Computed values

- In<sub>2</sub>AlN<sub>2</sub>P (Imm2): r²SCAN a 3.642 Å, length of lattice vector b 10.51 Å, cell length c 5.215 Å, density 5.249 g/cm^3, mean distance to the closest neighbouring atom 2.060 Å, average distance from P to its 4 nearest neighbors 2.425 Å
- NaCePo2 (R-3m): r²SCAN+rVV10 (remark: One compound that might be among its lowest competing phases, Ce10Po19 (structure by analogy, space group P4_2/n, with 58 atoms in its primitive cell), went uncalculated, so the energy above the hull may be too low) E_above_hull 0.0 meV/atom
- Pt<sub>4</sub>Ac<sub>2</sub>LiSi<sub>3</sub> (P-4m2): r²SCAN interband contribution to ε<sub>2</sub> at 0.5 eV 64, interband contribution to ε<sub>2</sub> at 0.75 eV 51, interband contribution to ε<sub>2</sub> at 1 eV 30, interband contribution to ε<sub>2</sub> at 1.25 eV 22, interband contribution to ε<sub>2</sub> at 1.5 eV 18, interband contribution to ε<sub>2</sub> at 2 eV 13
- ThRb<sub>2</sub>F<sub>6</sub> (P-62m), electron carriers: r²SCAN with spin–orbit coupling maximum PF/τ at 300 K 3.4 ×10¹⁰ W/(m K² s), maximum PF/τ at 600 K 4.2 ×10¹⁰ W/(m K² s), maximum PF/τ at 900 K 4.4 ×10¹⁰ W/(m K² s)
- cubic perovskite barium stannate, O 1s core-level photoemission: HSE core-level binding energy referenced to the VBM 526.37 eV
- cobalt(0001) surface (R-3m), film thickness 14.7 Å: LDA net spin moment 1.66 Bohr magnetons per atom
- Ga<sub>7</sub>Sr<sub>2</sub>Si (P-4m2): r²SCAN real part of the dielectric function at 633 nm 2.3, imaginary part of the dielectric constant at a wavelength of 633 nm 26
- SnZn<sub>2</sub>Ba<sub>2</sub>Si (P-6m2): r²SCAN Ba 5d partial density of states at the Fermi level per eV per Ba atom 0.36, Zn 3d partial density of states at the Fermi level per eV per Zn atom 0.004, Sn 5s partial density of states at the Fermi level per eV per Sn atom 0.004, Sn 5p partial density of states at the Fermi level per eV per Sn atom 0.29, Si 3p partial density of states at the Fermi level per eV per Si atom 0.058
- Mn<sub>2</sub>Sc<sub>2</sub>Ge<sub>2</sub>C (C2/m): r²SCAN B<sub>0</sub> 103 GPa
- SnMgCu<sub>2</sub>Te<sub>4</sub> (I-42m), V<sub>Sn</sub>: r²SCAN+rVV10 with HSE06 band edges N<sub>unpaired</sub> (q = +2) 0.00, N<sub>unpaired</sub> (q = +1) 1, N<sub>unpaired</sub> (q = 0) 0.00, N<sub>unpaired</sub> (q = -2) 2, N<sub>unpaired</sub> (q = -3) 1
- NiPtCo<sub>2</sub>Fe<sub>6</sub> (P4mm): MACE-MPA-0 (machine-learned potential) Hill-averaged shear modulus G<sub>H</sub> 74.18 GPa, Hill Young's modulus E<sub>H</sub> 197.6 GPa, C11 262.3 GPa, C12 139.4 GPa, C13 182.3 GPa, C33 235.2 GPa
- Ga<sub>2</sub>ZnSiAs<sub>4</sub> (I-42m), Cr<sub>Zn</sub>: r²SCAN with HSE06 band edges zero-phonon energy for hole capture at a centre of charge -1 1.08 eV, relaxation energy for hole capture in charge state -1 0.12 eV, average vibrational quantum for hole capture by a center of charge -1 23 meV, lower limit on the Huang–Rhys factor for hole capture by a center of charge -1 5.2, classical barrier for nonradiative hole capture in charge state -1 1.94 eV, emission peak energy for radiative hole capture in charge state -1 0.96 eV
- Cu<sub>5</sub>Ni<sub>6</sub>Ir (Immm): PBEsol+DMFT highest long-lived on-site d-electron moment in the paramagnetic (PM) phase 0.239 Bohr magnetons, maximum instantaneous local moment of a d shell 1.017 Bohr magnetons, QP mass enhancement 1.728
- AcYNa<sub>2</sub>Se<sub>4</sub> (P2/m): r²SCAN+rVV10 hole effective mass perpendicular to the bc plane 0.85 m_0, hole effective mass along the c axis 1.9 m_0, hole effective mass along the b axis 2.1 m_0
- Na2BrF8 (C2/m): r²SCAN E_above_hull 35 meV/atom, cohesive energy per atom 2.55 eV per atom, density 3.00 g/cm^3
- AgTl<sub>3</sub>K<sub>2</sub>Br<sub>6</sub> (C2/m): r²SCAN+rVV10 density of states effective mass for electrons 0.37 m_0, effective conduction band density of states (300 K) 5.8e+18 cm^-3, energy distance from the lowest conduction band to the next 0.71 eV, hole effective mass m<sub>p</sub>* 2.2 m_0, hole density-of-states effective mass 5.5 m_0, VB effective density of states at 300 K 3.2e+20 cm^-3
- Sr7GeN6 (Pbcn), Sm on Sr's site, site 8d at 0.2 0.39 0.12: HSE (remark: 4f levels left out) (+1/0) donor level above the valence band 2.14 eV, (+1/0) donor level below the conduction band 0.01 eV
- Re<sub>2</sub>CoO<sub>8</sub> (P-3m1), isolated sheet, 1 ML: HSE VBM depth below vacuum 8.36 eV
- pyroxene-type BiGaO<sub>3</sub> (100) covered by tetragonal WSi<sub>2</sub> (001): r²SCAN+rVV10 with HSE06 band edges (remark: this method failed a lab check: a barrier's change between two metals on one substrate) n-type Schottky barrier height 0.34 eV, p-type Schottky barrier height 2.60 eV
- Ir<sub>2</sub>RhMg<sub>6</sub> (P-3m1): r²SCAN η of the EFG at Rh 0.00
- ordered Si<sub>0.375</sub>Ge<sub>0.625</sub> (R3m): GW (G0W0 from r²SCAN) theoretical bandgap 0.89 eV
- a-Fe–Hf–Si (67 at.% Fe, 13 at.% Hf and 20 at.% Si): r²SCAN (remark: a learned potential made the glass) density 8.41 g/cm^3
- SnMnCu<sub>2</sub>Se<sub>2</sub>S<sub>2</sub> (C2): r²SCAN shear elastic modulus 23.6 GPa, modulus of elasticity 63.3 GPa, Poisson ratio 0.34, density 4.95 g/cm^3, bulk modulus (K) 66.1 GPa, elastic anisotropy (universal index) 0.92
- silicon carbide (P3m1), (11-20)-plane biaxial strain: -1.5%: GFN1-xTB (tight binding) lowest optical phonon frequency at Γ (imaginary shown as negative) 143.7 cm-1